Q: What does r2SCAN give for ordered Hf0.5Zr0.5Fe (space group No. 123)?
A: The formation energy relative to the convex hull is 117 meV atom⁻¹, the cohesive energy per atom is 5.42 eV per atom, the total density of states (TDOS) at E_F is 0.37 per eV per atom, the γ_band is 1.74 mJ/(mol K²), the crystal density is 10.04 g/cm3 and the SOC-corrected formation energy is -0.082 eV per atom.

Q: What does r2SCAN give for Y2Fe2B2C (space group No. 12)?
A: The formation energy relative to the convex hull is 45 meV atom⁻¹, the cohesive energy per atom is 5.75 eV per atom, the total density of states (TDOS) at E_F is 0.32 per eV per atom, the γ_band is 5.32 mJ/(mol K²) and the crystal density is 5.74 g/cm3.